First-principles data

Formula & Space group & Functional & Result \\
\hline
RbAlCl4 & Fddd & r²SCAN+rVV10 & unit cell volume 1525 Å³; number of atoms in the cell 48 \\
CoPt2O6 & P-31m & PBEsol & unit cell volume (Z = 1) 91.91 Å³ \\